| Compound | Space group | Functional | Remark | Result |
|---|---|---|---|---|
| orthorhombic BaIn6Mg2Sr | C222, orthorhombic | MS0 | - | conventional cell volume 570.0 Å³; number of formula units Z 2 |
| SrAu2GeS2Se2 | P1 | DFT-PBEsol | doubtful: it relaxed to a cell whose proportions differ from the given one's by over 8% | cell volume V 398.9 Å³; number of atoms in the cell 16 |
| tetragonal Ni4Ru8TiV3 | I4/mmm, tetragonal | PET-OMat-S (machine-learned potential) | - | unit cell volume (Z = 2) 415.1 Å³ |
| rhombohedral Mg2S5Se2Sn5 | R3m, rhombohedral | MACE-MPA-0 (machine-learned potential) | - | cell volume V (hexagonal axes, Z = 3) 1003 Å³; volume per atom 23.87 Å³ |
| trigonal C3Si3Sn2Zr2 | P3m1, trigonal | DFT-r2SCAN | - | cell volume (Z = 1) 165.4 Å³ |
| Al3AsSb2 | P3m1 | PET-MAD-S 1.6+D3(BJ) (machine-learned potential) | - | unit cell volume 161.2 Å³; number of formula units Z 1 |
| MoAg | Cmme | SevenNet-l3i5 (machine-learned potential) | doubtful: it relaxed to a cell whose proportions differ from the given one's by over 8% | cell volume V 134.5 Å³; number of formula units Z 4 |
| tetragonal FeO2SiSr | P4/mmm, tetragonal | DFT-PBEsol | - | unit-cell volume (Z = 1) 71.74 Å³ |
| Sn8S2Se3Te3 | Pmm2 | DFT-PBE | - | unit cell volume 476.6 Å³; number of formula units Z 1 |
| orthorhombic Co2KTe2 | Cmmm, orthorhombic | DFT-r2SCAN | - | cell volume 505.6 Å³; number of formula units Z 4 |
| rhombohedral F6RaV | R-3m, rhombohedral | DFT-r2SCAN | - | unit cell volume (hexagonal axes) 356.1 Å³; number of atoms in the cell 24 |
| monoclinic O6Pb2ReTi | C2/m, monoclinic | r2SCAN+U | - | unit cell volume (20 atoms) 250.0 Å³ |
| TiBr2Cl | Ama2 | r2SCAN+rVV10 | - | unit cell volume 425.3 Å³; number of atoms in the cell 16 |
| Rh3Te8 | R-3 | PET-OMat-S (machine-learned potential) | - | cell volume (hexagonal axes) 830.4 Å³; number of formula units Z 3; volume per atom 25.16 Å³ |
| rhombohedral ordered Cd0.75Zn0.25S | R-3m, rhombohedral | DFT-r2SCAN | - | volume of the unit cell (hexagonal axes) 463.0 Å³; number of atoms in the cell 24 |
| orthorhombic CuHfMgZn | Imm2, orthorhombic | DFT-PBEsol | - | cell volume V 128.5 Å³; number of formula units Z 2 |
| orthorhombic B4Ir2Ta | Immm, orthorhombic | DFT-r2SCAN | - | cell volume (Z = 2) 135.8 Å³ |
| fcc Cu | - | DFT (LDA) | - | volume of the conventional unit cell 43.74 Å³; number of atoms in the cell 4 |
| tetragonal GeS4Sb2 | I-4m2, tetragonal | DFT-PBE | - | cell volume 327.9 Å³; number of formula units Z 2; volume per atom 23.42 Å³ |
| cubic AlN | F-43m, cubic | PBEsol+D3(BJ)-ATM | - | unit cell volume 82.67 Å³; number of atoms in the cell 8 |
| tetragonal IrPtRh6 | P4/mmm, tetragonal | DFT-r2SCAN | - | cell volume V 111.7 Å³; number of formula units Z 1; volume per atom 13.96 Å³ |
| monoclinic CuNiTe3Zr | C2/m, monoclinic | DFT-r2SCAN | - | cell volume 595.2 Å³; number of formula units Z 4 |
| 2H-BaMnO3 | P6_3/mmc, hexagonal | DFT-r2SCAN | - | unit cell volume (Z = 2) 137.3 Å³ |
| monoclinic CsLiPbS2 | C2/m, monoclinic | r2SCAN+rVV10 | - | volume of the unit cell (Z = 4) 607.0 Å³ |